Simulation summary

formula & symmetry & method & result \\
\hline
rocksalt lanthanum mononitride & Fm$\bar{3}$m & PBE+D3(BJ) & volume of the conventional unit cell (8 atoms) 147.6 Å³ \\
ZrAg3In & Cmcm & DFT (r2SCAN) & volume of the conventional unit cell 379.8 Å³; number of formula units Z 4; volume per atom 18.99 Å³ \\
TiNbMo$_2$ & Imm2 & rev-vdW-DF2 & volume of the conventional unit cell (Z = 2) 130.5 Å³ \\
LaMgPt$_4$ & F$\bar{4}$3m & DFT (r2SCAN) & volume of the conventional unit cell 448.1 Å³; number of atoms in the cell 24 \\
SnGeSe2 & P21/m & r2SCAN+rVV10 & volume of the conventional unit cell (16 atoms) 408.6 Å³ \\
LiSeO$_3$F & C2/m & rVV10 & volume of the conventional unit cell (24 atoms) 331.1 Å³; volume per atom 13.79 Å³ \\
CoGeSi & F-43m & MACE-MPA-0 (machine-learned potential) & volume of the conventional unit cell 168.3 Å³; number of atoms in the cell 12 \\
CsAuCl3 & Pm-3m & DFT (r2SCAN) & volume of the conventional unit cell 136.2 Å³; number of formula units Z 1; volume per atom 27.23 Å³ \\
C$_2$H$_6$Cl$_5$SeTa & Cmc2$_1$ & r2SCAN+D3(BJ) & volume of the conventional unit cell (Z = 4) 1032 Å³ \\
FeAl$_3$N$_4$ & P6$_3$mc & DFT (r2SCAN) & volume of the conventional unit cell 171.7 Å³; number of atoms in the cell 16 \\
Sr$_2$YCu$_2$CoO$_7$ & Fmmm & r2SCAN+U & volume of the conventional unit cell (104 atoms) 1347 Å³; volume per atom 12.95 Å³ \\
alpha-NaFeO2-type SrHfN$_2$ & R$\bar{3}$m & r2SCAN+rVV10 & volume of the conventional unit cell (hexagonal axes) 169.8 Å³; number of atoms in the cell 12; volume per atom 14.15 Å³ \\
Rb$_2$PtBr$_5$ & P4/mmm & HSEsol & volume of the conventional unit cell 278.2 Å³; number of formula units Z 1 \\
full-Heusler TiFe$_2$Ge & - & DFT-LDA & volume of the conventional unit cell (Z = 4) 181.8 Å³; volume per atom 11.36 Å³ \\
Cs$_3$CdPb$_2$F$_9$ & P$\bar{3}$m1 & DFT (PBEsol) & volume of the conventional unit cell 309.9 Å³; number of atoms in the cell 15 \\
Pb$_7$S$_2$Se$_2$Te$_3$ & P$\bar{1}$ & DFT (r2SCAN) & volume of the conventional unit cell (14 atoms) 432.5 Å³ \\
WC-type molybdenum mononitride & P$\bar{6}$m2 & DFT (r2SCAN) & volume of the conventional unit cell 20.23 Å³; number of atoms in the cell 2 \\
Cu$_3$BeS$_4$ & I$\bar{4}$2m & DFT (r2SCAN) & volume of the conventional unit cell 264.2 Å³; number of formula units Z 2 \\
ScZrN & P$\bar{6}$m2 & DFT (PBEsol) & volume of the conventional unit cell (Z = 2) 92.69 Å³ \\
potassium hexafluoroosmate(V) & R$\bar{3}$m & HSE12 & volume of the conventional unit cell (hexagonal axes, Z = 3) 388.0 Å³ \\
LaAuPdIn & R3m & DFT (r2SCAN) & volume of the conventional unit cell (hexagonal axes) 278.2 Å³; number of atoms in the cell 12 \\
RbICl2 & P63/mmc & WC & volume of the conventional unit cell 366.2 Å³; number of formula units Z 2 \\
InGaAsP & R3m & HSE06+D3 & volume of the conventional unit cell (hexagonal axes, 12 atoms) 280.7 Å³; volume per atom 23.39 Å³ \\
CdGe$_2$SnTe$_5$ & P3m1 & rev-vdW-DF2 & volume of the conventional unit cell 258.3 Å³; number of atoms in the cell 9 \\
cadmium pyrosulfate & P2$_1$/c & DFT (r2SCAN) & volume of the conventional unit cell (40 atoms) 609.2 Å³ \\
Ir2S3 & Pbcn & MS2 & volume of the conventional unit cell (Z = 4) 312.6 Å³ \\
LaAuIn$_2$Si & Imm2 & hybrid DFT (HSE06) & volume of the conventional unit cell (10 atoms) 231.5 Å³ \\
Hf2N2Se & Immm & hybrid DFT (HSE06) & volume of the conventional unit cell (10 atoms) 175.1 Å³ \\
InOI & Cmcm & vdW-DF3-opt2 & volume of the conventional unit cell 308.6 Å³; number of formula units Z 4 \\
SnBr2I2 & C2/c & r2SCAN+D3(BJ) & volume of the conventional unit cell 827.8 Å³; number of atoms in the cell 20; volume per atom 41.39 Å³ \\
Nb$_5$Mo & Cmmm & MACE-MPA-0 (machine-learned potential) & volume of the conventional unit cell (12 atoms) 212.4 Å³; volume per atom 17.70 Å³ \\
Ti$_5$Te & Cmmm & SG4 & volume of the conventional unit cell 205.1 Å³; number of formula units Z 2 \\